Calculated properties

YFe$_2$Ge$_2$ in I4/mmm, no. 139
functional: vdW-DF-cx
remark: doubtful: it relaxed to a cell whose proportions differ from the given one's by over 8%
unit-cell volume: 157.3 Å³
number of atoms in the cell: 10
volume per atom: 15.73 Å³

LaCuGa$_6$ in P4/mmm, no. 123
functional: GGA-PBEsol
unit-cell volume (8 atoms): 145.8 Å³

YW$_2$B$_6$ in P6/mmm, no. 191
functional: r2SCAN+rVV10
unit-cell volume (9 atoms): 86.05 Å³
volume per atom: 9.561 Å³

(SF$_6$)(F$_2$) in C2/c, no. 15
functional: r2SCAN meta-GGA
unit-cell volume (Z = 8): 1014 Å³
volume per atom: 14.09 Å³

AlB2-type niobium diboride in P6/mmm, no. 191
functional: SCAN
unit-cell volume: 27.93 Å³
number of formula units Z: 1

EuSe$_2$ (europium diselenide) in I4/mcm, no. 140
functional: BEEF-vdW
unit-cell volume: 328.2 Å³
number of atoms in the cell: 12
volume per atom: 27.35 Å³

β-BaZrP$_2$O$_8$
functional: HSE06 hybrid DFT
unit-cell volume: 183.1 Å³
number of atoms in the cell: 12
volume per atom: 15.26 Å³

In$_6$O$_3$N$_2$ in C2/m, no. 12
functional: vdW-DF3-opt2
unit-cell volume (Z = 2): 338.7 Å³
volume per atom: 15.40 Å³

Fe$_2$PtPdNi$_4$ in Pmm2, no. 25
functional: EAM (force field)
unit-cell volume: 95.23 Å³
number of formula units Z: 1

VFePtPd in I$\bar{4}$m2, no. 119
functional: GGA-PBEsol
remark: doubtful
unit-cell volume: 107.4 Å³
number of atoms in the cell: 8
volume per atom: 13.43 Å³

SrCuPtGe2 in I-4m2
functional: r2SCAN+SOC
unit-cell volume (10 atoms): 192.6 Å³

HfZrCN in P3m1, no. 156
functional: r2SCAN meta-GGA
unit-cell volume: 98.56 Å³
number of atoms in the cell: 8
volume per atom: 12.32 Å³

Sn$_4$SiGe$_3$ in Pmm2, no. 25
functional: GGA-PBEsol
unit-cell volume: 224.3 Å³
number of formula units Z: 1

orthorhombic MgGeN2 in Pna21
functional: r2SCAN meta-GGA
unit-cell volume (Z = 4): 188.2 Å³

Y6Ir5Au in Cmmm
functional: r2SCAN meta-GGA
unit-cell volume (Z = 2): 490.6 Å³

Cu$_2$CoO$_3$ in Pmmn, no. 59
functional: GGA-PBE
remark: not the ground state
unit-cell volume: 133.5 Å³
number of formula units Z: 2

Na$_2$Be$_4$(B$_2$O$_5$)(BO$_3$)$_2$ in P1, no. 1
functional: DFT-LDA
unit-cell volume: 1554 Å³
number of formula units Z: 8

ordered Ta$_{0.5}$Nb$_{0.5}$P in Imm2, no. 44
functional: MACE-MPA-0 (machine-learned potential)
unit-cell volume: 124.0 Å³
number of atoms in the cell: 8

SiSeH$_2$ in Cm, no. 8
functional: optB88-vdW
unit-cell volume (8 atoms): 163.3 Å³
volume per atom: 20.41 Å³

Ga$_5$N$_2$PSb$_2$ in Cm, no. 8
functional: GGA-PBE
unit-cell volume (Z = 2): 391.7 Å³

MgMn6P4 in P-6m2
functional: r2SCAN meta-GGA
unit-cell volume (11 atoms): 141.1 Å³
volume per atom: 12.83 Å³

RuSi$_2$ in Fm$\bar{3}$m, no. 225
functional: r2SCAN meta-GGA
unit-cell volume: 179.7 Å³
number of formula units Z: 4
volume per atom: 14.98 Å³

Ti$_2$TaMoGeSi in Pm, no. 6
functional: r2SCAN meta-GGA
unit-cell volume (Z = 2): 186.0 Å³

Sc3SiS2 in Immm
functional: HSE06 hybrid DFT
unit-cell volume: 222.4 Å³
number of atoms in the cell: 12
volume per atom: 18.53 Å³